Calculations on Mo$_{3}$GaC$_{2}$ (P$\bar{6}$m2) with r²SCAN yield a conventional cell volume (Z = 13) of 948.5 Å³ and a volume per atom of 12.16 Å³.
Calculations on ScPd$_{2}$Mg$_{2}$ (P$\bar{3}$m1) with PET-OMAD-S (machine-learned potential) yield a conventional cell volume (Z = 1) of 95.64 Å³.
With r²SCAN, we obtain for CoSnBr$_{6}$ (R$\bar{3}$) a conventional cell volume (hexagonal axes) of 663.1 Å³ and a number of atoms in the cell of 24.
With r2SCAN+rVV10, we obtain for Hf$_{2}$SnTeSe$_{4}$ (P3m1) a conventional cell volume of 223.0 Å³ and a number of formula units Z of 1.
With EAM (force field), we obtain for Ag2Al3 (P-3m1) a conventional cell volume of 96.56 Å³, a number of atoms in the cell of 5 and a volume per atom of 19.31 Å³.
With r²SCAN, we obtain for Mg$_{3}$Se$_{2}$Te (P6$_{3}$mc) a conventional cell volume of 342.6 Å³ and a number of atoms in the cell of 12.
With Stillinger-Weber (force field), we obtain for Cd$_{2}$HgSTe$_{2}$ (Imm2) a conventional cell volume of 368.3 Å³, a number of formula units Z of 2 and a volume per atom of 30.69 Å³.
With PET-MAD-S 1.6 (machine-learned potential), we obtain for Nb6BiSb (Pm-3) a conventional cell volume (8 atoms) of 150.9 Å³ and a volume per atom of 18.87 Å³.
With r2SCAN+SOC, we obtain for Cd$_{2}$ZnSe$_{2}$Te (I$\bar{4}$m2) a conventional cell volume of 343.3 Å³, a number of atoms in the cell of 12 and a volume per atom of 28.60 Å³.
With PET-MAD-S 1.6 (machine-learned potential), we obtain for aluminum selenide (Cc) a conventional cell volume (20 atoms) of 507.0 Å³ and a volume per atom of 25.35 Å³.
With GGA-PBEsol, we obtain for TlCuSb2Te4 (Cmc21) a conventional cell volume (32 atoms) of 959.7 Å³ and a volume per atom of 29.99 Å³.
Calculations on ZnCd3Te4 (Pmm2) with PET-MAD-S 1.6 (machine-learned potential) yield a conventional cell volume of 267.2 Å³, a number of formula units Z of 1 and a volume per atom of 33.40 Å³.
Calculations on Ba$_{4}$SnS$_{5}$ (I4/m) with r²SCAN yield a conventional cell volume of 629.6 Å³ and a number of formula units Z of 2.
With r²SCAN, we obtain for NaClF4 (C2/m) a conventional cell volume (Z = 2) of 166.9 Å³ and a volume per atom of 13.91 Å³.
Calculations on ScGe$_{2}$TaO$_{6}$ (Pmm2) with GGA-PBEsol yield a conventional cell volume (Z = 1) of 131.0 Å³.
With r2SCAN+rVV10, we obtain for NaBa(N$_{3}$)$_{2}$F (I4/mcm) a conventional cell volume of 573.1 Å³ and a number of formula units Z of 4.
With Stillinger-Weber (force field), we obtain for Cd$_{3}$Hg$_{3}$S$_{3}$TeSe$_{2}$ (P31m) a conventional cell volume (Z = 1) of 327.0 Å³.
With r²SCAN, we obtain for NbIrSi (Imma) a conventional cell volume (Z = 4) of 175.7 Å³.
With r²SCAN, we obtain for SrBiCuS$_{2}$Te (Cmcm) a conventional cell volume of 641.3 Å³, a number of atoms in the cell of 24 and a volume per atom of 26.72 Å³.
Calculations on AlRu (P4/mmm) with LDA yield a conventional cell volume (2 atoms) of 25.88 Å³.
Calculations on Cd$_{2}$STe (P$\bar{4}$m2) with GGA-PBE yield a conventional cell volume of 125.4 Å³ and a number of atoms in the cell of 4.
Calculations on Ca$_{2}$Mn$_{2}$O$_{5}$ (Pbam) with MACE-MPA-0 (machine-learned potential) (remark: not the ground state) yield a conventional cell volume (18 atoms) of 219.7 Å³.
Calculations on Rb$_{2}$LiSb (Cmcm) with r²SCAN yield a conventional cell volume of 634.0 Å³ and a number of formula units Z of 4.
With r²SCAN, we obtain for Nb$_{3}$Mn$_{2}$Ag (P4/mmm) a conventional cell volume (6 atoms) of 92.81 Å³.